First-principles data

compound	symmetry	method	first-shell ⟨d⟩ at the Sn site [angstrom]
Co2CuSn4	#12	r2SCAN meta-GGA	3.031